Calculated properties

trigonal GaSiTe3 in P-31m by HSE06 + SOC => S_a (undoped, 300 K) 247 μV K⁻¹, S_a (undoped, 600 K) 55 μV K⁻¹, S_a (undoped, 900 K) -45 μV K⁻¹, S_c (undoped, 300 K) -687 μV K⁻¹, S_c (undoped, 600 K) -403 μV K⁻¹, S_c (undoped, 900 K) -252 μV K⁻¹
monoclinic TeSeO in P2_1/m by r²SCAN + SOC => intrinsic thermopower along the most conductive direction at 900 K -740 μV K⁻¹, Seebeck coefficient S of the undoped material at 900 K along the axis of second-highest conductivity -386 μV K⁻¹, S (undoped, third-best conducting axis, 900 K) 462 μV K⁻¹
tetragonal BaScS2F in P4/mmm by r²SCAN + SOC => S_a (undoped, 900 K) -249 μV K⁻¹, S_c (undoped, 900 K) -126 μV K⁻¹
cubic PtIn8O8 in Fm-3m by r²SCAN + SOC (remark: The undoped crystal's own electrons and holes change the coefficient by 10 μV/K or more up to 10¹⁸ per cm³ at 900 K, and the second set's often at heavier doping and lower temperature too. Those values hang on the gap, and on giving electrons and holes the same relaxation time. r2SCAN usually makes a gap too narrow. HSE06 gives these bands a gap of 1.66 eV) => thermopower S (undoped, T = 900 K) -518 μV K⁻¹
orthorhombic ZnScRhO4 in Imma by r²SCAN + SOC (remark: The undoped crystal's own electrons and holes change the coefficient by 10 μV/K or more up to 10¹⁸ per cm³ at 900 K, and the second set's often at heavier doping and lower temperature too. Those values hang on the gap, and on giving electrons and holes the same relaxation time. r2SCAN usually makes a gap too narrow. HSE06 gives these bands a gap of 2.66 eV) => S_a (undoped, 600 K) -428 μV K⁻¹, S_a (undoped, 900 K) -330 μV K⁻¹, Seebeck coefficient S_b of the undoped material at 600 K -834 μV K⁻¹, Seebeck coefficient S_b of the undoped material at 900 K -596 μV K⁻¹, S_c (undoped, 600 K) -499 μV K⁻¹, S_c (undoped, 900 K) -374 μV K⁻¹
Y2SnTe4 in C2/m by r²SCAN + SOC (remark: The undoped crystal's own electrons and holes change the coefficient by 10 μV/K or more up to 10¹⁸ per cm³ at 600 K and up to 10¹⁹ at 900 K, and the second set's often at heavier doping and lower temperature too. Those values, of which some even have their sign reversed, hang on the gap, and on giving electrons and holes the same relaxation time. r2SCAN usually makes a gap too narrow. HSE06 gives these bands a gap of 0.77 eV) => intrinsic thermopower along the most conductive direction at 300 K -482 μV K⁻¹, intrinsic thermopower along the most conductive direction at 600 K -288 μV K⁻¹, intrinsic thermopower along the most conductive direction at 900 K -221 μV K⁻¹, Seebeck coefficient S of the undoped material at 300 K along the axis of second-highest conductivity -69 μV K⁻¹, Seebeck coefficient S of the undoped material at 600 K along the axis of second-highest conductivity -166 μV K⁻¹, Seebeck coefficient S of the undoped material at 900 K along the axis of second-highest conductivity -92 μV K⁻¹
hexagonal SmCuSn in P6_3mc by HSE => S_a (undoped, 300 K) -12 μV K⁻¹, S_a (undoped, 600 K) -21 μV K⁻¹, S_a (undoped, 900 K) -25 μV K⁻¹, S_c (undoped, 300 K) -17 μV K⁻¹, S_c (undoped, 600 K) -30 μV K⁻¹, S_c (undoped, 900 K) -38 μV K⁻¹
MoN2 in P-6m2 by HSE06 + SOC => S_a (undoped, 600 K) -55 μV K⁻¹, S_a (undoped, 900 K) -48 μV K⁻¹, S_c (undoped, 600 K) 787 μV K⁻¹, S_c (undoped, 900 K) 564 μV K⁻¹
cubic barium bismuth oxide in Fm-3m by HSE06 + SOC => thermopower S (undoped, T = 300 K) -140 μV K⁻¹, thermopower S (undoped, T = 600 K) -71 μV K⁻¹, thermopower S (undoped, T = 900 K) -51 μV K⁻¹
HgCd2Te3 in Cmc21 by r²SCAN + SOC (remark: The undoped crystal's own electrons and holes change the coefficient by 10 μV/K or more up to 10¹⁸ per cm³ at 600 K and up to 10¹⁹ at 900 K, and the second set's often at heavier doping and lower temperature too. Those values, of which some even have their sign reversed, hang on the gap, and on giving electrons and holes the same relaxation time. r2SCAN usually makes a gap too narrow. HSE06 gives these bands a gap of 0.76 eV) => S_a (undoped, 300 K) -573 μV K⁻¹, S_a (undoped, 600 K) -299 μV K⁻¹, S_a (undoped, 900 K) -201 μV K⁻¹, Seebeck coefficient S_b of the undoped material at 300 K -576 μV K⁻¹, Seebeck coefficient S_b of the undoped material at 600 K -300 μV K⁻¹, Seebeck coefficient S_b of the undoped material at 900 K -202 μV K⁻¹
orthorhombic Ca2ZnBi2 in Cmc2_1 by HSE06 + SOC => thermopower S (undoped, T = 300 K) -19 μV K⁻¹, thermopower S (undoped, T = 600 K) -22 μV K⁻¹, thermopower S (undoped, T = 900 K) -24 μV K⁻¹
triclinic Ge7Si25 in P1 by r²SCAN + SOC (remark: The undoped crystal's own electrons and holes change the coefficient by 10 μV/K or more up to 10¹⁹ per cm³ at 900 K, and the second set's often at heavier doping and lower temperature too. Those values hang on the gap, and on giving electrons and holes the same relaxation time. r2SCAN usually makes a gap too narrow. HSE06 gives these bands a gap of 1.04 eV) => thermopower S (undoped, T = 600 K) -51 μV K⁻¹, thermopower S (undoped, T = 900 K) -8 μV K⁻¹
triclinic Nb3S5 in P1 by HSE06 + SOC => thermopower S (undoped, T = 300 K) 10 μV K⁻¹, thermopower S (undoped, T = 600 K) 16 μV K⁻¹, thermopower S (undoped, T = 900 K) 32 μV K⁻¹
tetragonal MgHgS2 in P-4m2 by r²SCAN + SOC => S_a (undoped, 900 K) -574 μV K⁻¹, S_c (undoped, 900 K) -644 μV K⁻¹
La2OTe2 in Ibam by HSE06 + SOC => thermopower S (undoped, T = 300 K) -39 μV K⁻¹, thermopower S (undoped, T = 600 K) -62 μV K⁻¹, thermopower S (undoped, T = 900 K) -72 μV K⁻¹
rhombohedral CdIn4P4Se in R3m by HSE06 + SOC => thermopower S (undoped, T = 900 K) -542 μV K⁻¹
Sc4GeTe4 in C2/m by HSE06 + SOC => thermopower S (undoped, T = 300 K) -21 μV K⁻¹, thermopower S (undoped, T = 600 K) -31 μV K⁻¹, thermopower S (undoped, T = 900 K) -34 μV K⁻¹
monoclinic Sr3Si2P4 in C2/c by HSE06 + SOC => intrinsic thermopower along the most conductive direction at 900 K -820 μV K⁻¹, Seebeck coefficient S of the undoped material at 900 K along the axis of second-highest conductivity -413 μV K⁻¹, S (undoped, third-best conducting axis, 900 K) -232 μV K⁻¹
orthorhombic Sr2ZnHfS5 in Cmc2_1 by HSE06 + SOC => thermopower S (undoped, T = 900 K) -540 μV K⁻¹
pyrite-type palladium dinitride in Pa-3 by r²SCAN + SOC (remark: The undoped crystal's own electrons and holes change the coefficient by 10 μV/K or more up to 10²⁰ per cm³ at 300 K, up to 10²¹ at 600 K and up to 10²¹ at 900 K, and the second set's often at heavier doping and lower temperature too. Those values hang on the gap, and on giving electrons and holes the same relaxation time. r2SCAN usually makes a gap too narrow. HSE06 gives these bands a gap of 0.16 eV) => thermopower S (undoped, T = 300 K) 12 μV K⁻¹, thermopower S (undoped, T = 600 K) 9 μV K⁻¹, thermopower S (undoped, T = 900 K) 11 μV K⁻¹
Sr3SiO in Pnma by r²SCAN + SOC (remark: The undoped crystal's own electrons and holes change the coefficient by 10 μV/K or more up to 10¹⁸ per cm³ at 600 K and up to 10¹⁹ at 900 K, and the second set's often at heavier doping and lower temperature too. Those values hang on the gap, and on giving electrons and holes the same relaxation time. r2SCAN usually makes a gap too narrow. HSE06 gives these bands a gap of 0.71 eV) => thermopower S (undoped, T = 300 K) -66 μV K⁻¹, thermopower S (undoped, T = 600 K) 7 μV K⁻¹, thermopower S (undoped, T = 900 K) -1 μV K⁻¹
rhombohedral In2S3 (diindium trisulfide) in R-3c by HSE06 + SOC => thermopower S (undoped, T = 900 K) -623 μV K⁻¹
monoclinic ZnSb2 in P2_1/c by r²SCAN + SOC (remark: The undoped crystal's own electrons and holes change the coefficient by 10 μV/K or more up to 10¹⁸ per cm³ at 600 K and up to 10¹⁹ at 900 K, and the second set's often at heavier doping and lower temperature too. Those values hang on the gap, and on giving electrons and holes the same relaxation time. r2SCAN usually makes a gap too narrow. HSE06 gives these bands a gap of 0.80 eV) => S (undoped, third-best conducting axis, 300 K) -883 μV K⁻¹, S (undoped, third-best conducting axis, 600 K) -431 μV K⁻¹, S (undoped, third-best conducting axis, 900 K) -254 μV K⁻¹
YbCuSb in P63/mmc by r²SCAN + SOC (remark: The undoped crystal's own electrons and holes change the coefficient by 10 μV/K or more up to 10²¹ per cm³ at 300 K, up to 10²¹ at 600 K and up to 10²¹ at 900 K, and the second set's often at heavier doping and lower temperature too. Those values, of which some even have their sign reversed, hang on the overlap, and on giving electrons and holes the same relaxation time. r2SCAN can close a real gap) => S_a (undoped, 300 K) -56 μV K⁻¹, S_a (undoped, 600 K) -67 μV K⁻¹, S_a (undoped, 900 K) -71 μV K⁻¹, S_c (undoped, 300 K) -13 μV K⁻¹, S_c (undoped, 600 K) -104 μV K⁻¹, S_c (undoped, 900 K) -142 μV K⁻¹